Computed values

Q: What does DFT (r2SCAN) give for scandium titanium nitride (Sc$_2$TiN$_3$) in P-3m1, No. 164 (spin-orbit: if heavy)?
A: The r2SCAN resistivity of a square wire of width 8 nm at room temperature, including any spin-orbit correction is 33.3 uOhm cm.